crystal	space group	theory	result
Co₃NiSi₈	Pmmm, No. 47	MACE-MPA-0 (machine-learned potential)	unit cell volume (12 atoms) 156.6 Å³
MnGeI₄	C2/m, No. 12	rVV10	unit cell volume (12 atoms) 421.8 Å³
Sc3Hf2TaN6	C2/m	DFT-r2SCAN	unit cell volume 269.8 Å³; number of atoms in the cell 24
ScBSe3	I-4m2	PET-MAD-S 1.6 (machine-learned potential)	unit cell volume 206.5 Å³; number of atoms in the cell 10